formula	space group	case	theory	remark	result
dibarium trisilicate (Ba2Si3O8)	P21, no. 4	-	HSE06 hybrid DFT	-	computed bandgap 6.28 eV
Zr3Ag2	I4/mmm	-	r2SCAN meta-GGA	-	real part of the dielectric constant at a wavelength of 633 nm 1.1; ε″(633 nm) 22
N2H8VO8P2	P4bm, no. 100	-	r2SCAN+U+rVV10	-	unsigned quadrupole coupling constant (QCC) of V 11.2 MHz; highest pure quadrupole resonance frequency of vanadium 2.40 MHz; V_zz at the P nucleus 5.47 ×10²¹ V/m²; EFG asymmetry (P) 0.30
AlPt2TiSr	I-4m2, no. 119	neutral aluminum vacancy (V_Al), 25 atoms per supercell, pure elements as reference	r2SCAN+D3(BJ)	-	formation energy 2.48 eV
Ni2O(PO4)	I41/amd	-	r2SCAN meta-GGA	-	NN P–O separation 1.53 Å; NN Ni–O separation 1.98 Å
MoNi5	Cmmm	at 4 GPa	HSE06 hybrid DFT	-	softest optical mode frequency at q = 0 (negative if unstable) 167.6 1/cm
Hf4C3	R-3m	(11-20) surface, 8.2 Å film	GGA-PBEsol	-	work function 3.39 eV
cubic GeTe (110)/polar orthorhombic ZrO2 (110)	-	-	r2SCAN+rVV10 with HSE06 band edges	-	valence band offset E_v(GeTe) − E_v(ZrO2) 3.60 eV; conduction band offset E_c(GeTe) − E_c(ZrO2) -1.62 eV
AlYLi2SeS3	Pm, no. 6	-	PET-OMat-S+D3(BJ) (machine-learned potential)	-	Hill shear modulus 35.84 GPa; Hill-averaged Young's modulus 88.85 GPa; ν_VRH 0.239; longitudinal sound velocity v_l (polycrystalline) 5.468 km/s; S-wave velocity of the polycrystalline material 3.200 km/s; Θ_D (elastic) 402.5 K
Co4Si	P-1	-	r2SCAN meta-GGA	-	net spin moment 1.23 μB per atom
Cu3Hf5	P4/mmm, no. 123	-	r2SCAN meta-GGA	-	net spin moment 0.05 μB per atom
CdRb6F8	Fm-3m, no. 225	-	r2SCAN meta-GGA	-	conduction-band effective mass 0.57 m_0
Ca2K2AsP	P4mm, no. 99	-	r2SCAN+rVV10 shifted to the HSE06 gap	-	computed absorption onset energy minus bandgap 0.27 eV; photon energy hν at the 10 per micron onset of direct absorption 2.89 eV; 589 nm absorption coefficient due to k-conserving transitions 0.00 per μm; theoretical maximum power conversion efficiency of a 0.5 μm thick solar cell from direct absorption 10.7 %
C18H13NO	C2/c, no. 15	-	r2SCAN+rVV10	-	bandgap pressure coefficient α_P -107 meV/GPa; computed volume deformation potential of the band gap a_V 1.24 eV; computed logarithmic volume derivative of the minimum direct bandgap 0.99 eV; bulk modulus (K) 11.6 GPa
low-temperature monoclinic barium bismuthate	P21/c, no. 14	hydrogen interstitial (H_i), at the chemical potential limit most favorable to the defect	r2SCAN with HSE06 band edges	further charges may be stable	charge-state -1 formation energy (E_F at the VB maximum) 2.05 eV
W3CeRb2O12	R-3m, no. 166	-	r2SCAN meta-GGA	-	energy separation ΔE to the next valence band 0.07 eV
GaPdLu	Pnma, no. 62	-	r2SCAN meta-GGA	-	NN Pd–Ga separation 2.56 Å; NN Lu–Pd separation 2.87 Å
lanthanum aluminum germanide (LaAlGe)	P63/mmc, no. 194	silicon atom occupying an aluminum lattice site (Si_Al), substituted fraction x = 1/12	r2SCAN-L	-	density of states within about 0.4 eV of the Fermi energy 0.453 states/eV per atom
BaAuCmSe3	Cmcm	-	r2SCAN+rVV10	-	conduction-band effective mass along a 0.64 m_0; electron effective mass along c 1.4 m_0; effective electron mass in the b direction 1.8 m_0
NbCs3PoS3	R3m, no. 160	-	r2SCAN+rVV10 shifted to the HSE06 gap	-	photon energy hν at the 1 per micron onset of direct absorption 2.97 eV; computed absorption onset energy minus bandgap 0.11 eV; photon energy hν at the 10 per micron onset of direct absorption 3.05 eV; 589 nm absorption coefficient due to k-conserving transitions 0.00 per μm; theoretical maximum power conversion efficiency of a 0.5 μm thick solar cell from direct absorption 4.7 %
LiTiRhPb	F-43m	at 10 GPa	HLE16	doubtful	average high-frequency dielectric constant 26.98; orientationally averaged refractive index in the long-wavelength limit 5.194
cristobalite-type BPO4	I-4	-	HSE06 hybrid DFT	-	computed E_g^dir 9.62 eV
AsP5	Cm, no. 8	-	r2SCAN+rVV10 and r2SCAN	-	longitudinal piezoelectric e constant maximised over direction 0.11 C/m²; maximum longitudinal piezoelectric coefficient d_33* 3.2 pC/N; max. piezo charge constant d (shear mode) 3.3 pC/N; magnitude of the hydrostatic piezoelectric coefficient d_h 2.8 pC/N; maximum longitudinal piezoelectric voltage coefficient 38.7 mV m/N; largest squared electromechanical coupling coefficient for thickness vibration 0.4 %
wurtz-stannite GaCd2AgSe4	-	-	SG4	-	directional harmonic mean hole mass ⟨1/m_h*⟩⁻¹ 0.169 m_0